Within HSE06 with spin–orbit coupling, ordered Mg₀.₂Hg₀.₈Se (No. 119) is found to have an electrical conductivity per relaxation time σ/τ of the undoped material at 300 K of 0.0025 ×10¹⁸ per Ω m s, an electrical conductivity per relaxation time σ/τ of the undoped material at 600 K of 0.15 ×10¹⁸ per Ω m s and an electrical conductivity per relaxation time σ/τ of the undoped material at 900 K of 0.66 ×10¹⁸ per Ω m s.
ErAgPb (No. 189) was studied in r2SCAN with spin–orbit coupling (remark: The undoped crystal's own electrons and holes change the coefficient by 10 μV/K or more up to 10²⁰ per cm³ at 300 K, up to 10²¹ at 600 K and up to 10²¹ at 900 K, and the second set's often at heavier doping and lower temperature too. Those values, of which some even have their sign reversed, hang on the overlap, and on giving electrons and holes the same relaxation time. r2SCAN can close a real gap. In the DFT code and without spin-orbit coupling, HSE06 gives these bands no gap), where its electrical conductivity per relaxation time σ/τ of the undoped material at 300 K equals 38 ×10¹⁸ per Ω m s, its electrical conductivity per relaxation time σ/τ of the undoped material at 600 K equals 40 ×10¹⁸ per Ω m s and its electrical conductivity per relaxation time σ/τ of the undoped material at 900 K equals 43 ×10¹⁸ per Ω m s.
Cs₂PtC₂ (No. 164) was studied in r2SCAN with spin–orbit coupling (remark: The undoped crystal's own electrons and holes change the coefficient by 10 μV/K or more up to 10¹⁸ per cm³ at 900 K, and the second set's often at heavier doping and lower temperature too. Those values hang on the gap, and on giving electrons and holes the same relaxation time. r2SCAN usually makes a gap too narrow. HSE06 gives these bands a gap of 1.53 eV), where its σ_a/τ (undoped, 600 K) equals 0.00024 ×10¹⁸ per Ω m s, its σ_a/τ (undoped, 900 K) equals 0.0077 ×10¹⁸ per Ω m s, its conductivity-to-relaxation-time ratio (undoped, c direction, 600 K) equals 0.0037 ×10¹⁸ per Ω m s and its conductivity-to-relaxation-time ratio (undoped, c direction, 900 K) equals 0.15 ×10¹⁸ per Ω m s.
Within r2SCAN with spin–orbit coupling, Na2ZnGe (Cmcm) (remark: The undoped crystal's own electrons and holes change the coefficient by 10 μV/K or more up to 10²⁰ per cm³ at 300 K, up to 10²⁰ at 600 K and up to 10²⁰ at 900 K, and the second set's often at heavier doping and lower temperature too. Those values, of which some even have their sign reversed, hang on the overlap, and on giving electrons and holes the same relaxation time. r2SCAN can close a real gap. HSE06 gives these bands no gap) is found to have a σ_a/τ (undoped, 300 K) of 11 ×10¹⁸ per Ω m s, a σ_a/τ (undoped, 600 K) of 13 ×10¹⁸ per Ω m s, a σ_a/τ (undoped, 900 K) of 15 ×10¹⁸ per Ω m s, an undoped conductivity σ along lattice vector b divided by scattering time τ at 300 K of 3.7 ×10¹⁸ per Ω m s, an undoped conductivity σ along lattice vector b divided by scattering time τ at 600 K of 4.3 ×10¹⁸ per Ω m s and an undoped conductivity σ along lattice vector b divided by scattering time τ at 900 K of 5.4 ×10¹⁸ per Ω m s.
Within r2SCAN with spin–orbit coupling, Al₂Te₅ (No. 87) (remark: The undoped crystal's own electrons and holes change the coefficient by 10 μV/K or more up to 10¹⁸ per cm³ at 900 K, and the second set's often at heavier doping and lower temperature too. Those values hang on the gap, and on giving electrons and holes the same relaxation time. r2SCAN usually makes a gap too narrow. HSE06 gives these bands a gap of 1.58 eV) is found to have a σ_a/τ (undoped, 900 K) of 0.0058 ×10¹⁸ per Ω m s and a conductivity-to-relaxation-time ratio (undoped, c direction, 900 K) of 0.0023 ×10¹⁸ per Ω m s.
PbSe (lead selenide) (No. 186) was studied in r2SCAN with spin–orbit coupling (remark: The undoped crystal's own electrons and holes change the coefficient by 10 μV/K or more up to 10¹⁸ per cm³ at 300 K, up to 10¹⁹ at 600 K and up to 10²⁰ at 900 K, and the second set's often at heavier doping and lower temperature too. Those values, of which some even have their sign reversed, hang on the gap, and on giving electrons and holes the same relaxation time. r2SCAN usually makes a gap too narrow. HSE06 gives these bands a gap of 0.11 eV), where its σ_a/τ (undoped, 300 K) equals 0.64 ×10¹⁸ per Ω m s, its σ_a/τ (undoped, 600 K) equals 2.5 ×10¹⁸ per Ω m s, its σ_a/τ (undoped, 900 K) equals 5.7 ×10¹⁸ per Ω m s, its conductivity-to-relaxation-time ratio (undoped, c direction, 300 K) equals 0.88 ×10¹⁸ per Ω m s, its conductivity-to-relaxation-time ratio (undoped, c direction, 600 K) equals 3.9 ×10¹⁸ per Ω m s and its conductivity-to-relaxation-time ratio (undoped, c direction, 900 K) equals 9.2 ×10¹⁸ per Ω m s.
Within HSE06 with spin–orbit coupling, BiCuW2O8 (P-1) is found to have an electrical conductivity per relaxation time σ/τ of the undoped material at 900 K of 0.00017 ×10¹⁸ per Ω m s.
CuPt-ordered InGaAs2 (R3m) was studied in r2SCAN with spin–orbit coupling (remark: The undoped crystal's own electrons and holes change the coefficient by 10 μV/K or more up to 10¹⁸ per cm³ at 300 K, up to 10¹⁹ at 600 K and up to 10¹⁹ at 900 K, and the second set's often at heavier doping and lower temperature too. Those values, of which some even have their sign reversed, hang on the gap, and on giving electrons and holes the same relaxation time. r2SCAN usually makes a gap too narrow. HSE06 gives these bands a gap of 0.38 eV), where its σ_a/τ (undoped, 300 K) equals 0.13 ×10¹⁸ per Ω m s, its σ_a/τ (undoped, 600 K) equals 0.72 ×10¹⁸ per Ω m s, its σ_a/τ (undoped, 900 K) equals 1.7 ×10¹⁸ per Ω m s, its conductivity-to-relaxation-time ratio (undoped, c direction, 300 K) equals 0.072 ×10¹⁸ per Ω m s, its conductivity-to-relaxation-time ratio (undoped, c direction, 600 K) equals 0.41 ×10¹⁸ per Ω m s and its conductivity-to-relaxation-time ratio (undoped, c direction, 900 K) equals 0.92 ×10¹⁸ per Ω m s.
Within r2SCAN with spin–orbit coupling, PrCuPb (No. 194) (remark: The undoped crystal's own electrons and holes change the coefficient by 10 μV/K or more up to 10²¹ per cm³ at 300 K, up to 10²¹ at 600 K and up to 10²¹ at 900 K, and the second set's often at heavier doping and lower temperature too. Those values, of which some even have their sign reversed, hang on the overlap, and on giving electrons and holes the same relaxation time. r2SCAN can close a real gap. In the DFT code and without spin-orbit coupling, HSE06 gives these bands no gap) is found to have an electrical conductivity per relaxation time σ/τ of the undoped material at 300 K of 120 ×10¹⁸ per Ω m s, an electrical conductivity per relaxation time σ/τ of the undoped material at 600 K of 120 ×10¹⁸ per Ω m s and an electrical conductivity per relaxation time σ/τ of the undoped material at 900 K of 120 ×10¹⁸ per Ω m s.
monoclinic lanthanum disulfide was studied in r2SCAN with spin–orbit coupling (remark: The undoped crystal's own electrons and holes change the coefficient by 10 μV/K or more up to 10¹⁸ per cm³ at 900 K, and the second set's often at heavier doping and lower temperature too. Those values hang on the gap, and on giving electrons and holes the same relaxation time. r2SCAN usually makes a gap too narrow. HSE06 gives these bands a gap of 1.33 eV), where its electrical conductivity per relaxation time σ/τ of the undoped material at 600 K equals 0.00082 ×10¹⁸ per Ω m s and its electrical conductivity per relaxation time σ/τ of the undoped material at 900 K equals 0.029 ×10¹⁸ per Ω m s.
Ag5VS4F2 (Amm2) was studied in HSE06 with spin–orbit coupling, where its electrical conductivity per relaxation time σ/τ of the undoped material at 600 K equals 0.00025 ×10¹⁸ per Ω m s and its electrical conductivity per relaxation time σ/τ of the undoped material at 900 K equals 0.016 ×10¹⁸ per Ω m s.
CuIn₃P₂S₂ (No. 115) was studied in r2SCAN with spin–orbit coupling (remark: The undoped crystal's own electrons and holes change the coefficient by 10 μV/K or more up to 10¹⁸ per cm³ at 300 K, up to 10¹⁹ at 600 K and up to 10²⁰ at 900 K, and the second set's often at heavier doping and lower temperature too. Those values, of which some even have their sign reversed, hang on the gap, and on giving electrons and holes the same relaxation time. r2SCAN usually makes a gap too narrow. HSE06 gives these bands a gap of 1.02 eV), where its electrical conductivity per relaxation time σ/τ of the undoped material at 300 K equals 0.0097 ×10¹⁸ per Ω m s, its electrical conductivity per relaxation time σ/τ of the undoped material at 600 K equals 0.37 ×10¹⁸ per Ω m s and its electrical conductivity per relaxation time σ/τ of the undoped material at 900 K equals 1.4 ×10¹⁸ per Ω m s.
Within r2SCAN with spin–orbit coupling, NbAs₂ (niobium diarsenide) (No. 12) (remark: The undoped crystal's own electrons and holes change the coefficient by 10 μV/K or more up to 10²⁰ per cm³ at 300 K, up to 10²¹ at 600 K and up to 10²¹ at 900 K, and the second set's often at heavier doping and lower temperature too. Those values, of which some even have their sign reversed, hang on the overlap, and on giving electrons and holes the same relaxation time. r2SCAN can close a real gap. HSE06 gives these bands no gap) is found to have a conductivity-to-relaxation-time ratio (undoped, most conductive direction, 300 K) of 30 ×10¹⁸ per Ω m s, a conductivity-to-relaxation-time ratio (undoped, most conductive direction, 600 K) of 39 ×10¹⁸ per Ω m s, a conductivity-to-relaxation-time ratio (undoped, most conductive direction, 900 K) of 51 ×10¹⁸ per Ω m s, an undoped electrical conductivity over relaxation time along the second principal axis at 300 K of 20 ×10¹⁸ per Ω m s, an undoped electrical conductivity over relaxation time along the second principal axis at 600 K of 27 ×10¹⁸ per Ω m s and an undoped electrical conductivity over relaxation time along the second principal axis at 900 K of 35 ×10¹⁸ per Ω m s.
Within r2SCAN with spin–orbit coupling, CaPdF₄ (No. 140) (remark: The undoped crystal's own electrons and holes change the coefficient by 10 μV/K or more up to 10¹⁹ per cm³ at 900 K, and the second set's often at heavier doping and lower temperature too. Those values, of which some even have their sign reversed, hang on the gap, and on giving electrons and holes the same relaxation time. r2SCAN usually makes a gap too narrow. HSE06 gives these bands a gap of 3.42 eV; The holes are so heavy that they may hop rather than move in bands, which the calculation assumes) is found to have a σ_a/τ (undoped, 900 K) of 0.0015 ×10¹⁸ per Ω m s and a conductivity-to-relaxation-time ratio (undoped, c direction, 900 K) of 0.0049 ×10¹⁸ per Ω m s.
Within HSE06 with spin–orbit coupling, CdSbP (No. 5) is found to have a conductivity-to-relaxation-time ratio (undoped, most conductive direction, 600 K) of 0.015 ×10¹⁸ per Ω m s, a conductivity-to-relaxation-time ratio (undoped, most conductive direction, 900 K) of 0.25 ×10¹⁸ per Ω m s, an undoped electrical conductivity over relaxation time along the second principal axis at 600 K of 0.0071 ×10¹⁸ per Ω m s, an undoped electrical conductivity over relaxation time along the second principal axis at 900 K of 0.13 ×10¹⁸ per Ω m s, a σ_3/τ (undoped, 600 K) of 0.0021 ×10¹⁸ per Ω m s and a σ_3/τ (undoped, 900 K) of 0.045 ×10¹⁸ per Ω m s.
CuGe₂P₃ (No. 9) was studied in HSE06 with spin–orbit coupling, where its conductivity-to-relaxation-time ratio (undoped, most conductive direction, 300 K) equals 1.2e-05 ×10¹⁸ per Ω m s, its conductivity-to-relaxation-time ratio (undoped, most conductive direction, 600 K) equals 0.018 ×10¹⁸ per Ω m s, its conductivity-to-relaxation-time ratio (undoped, most conductive direction, 900 K) equals 0.27 ×10¹⁸ per Ω m s, its undoped electrical conductivity over relaxation time along the second principal axis at 300 K equals 3.9e-06 ×10¹⁸ per Ω m s, its undoped electrical conductivity over relaxation time along the second principal axis at 600 K equals 0.0064 ×10¹⁸ per Ω m s and its undoped electrical conductivity over relaxation time along the second principal axis at 900 K equals 0.10 ×10¹⁸ per Ω m s.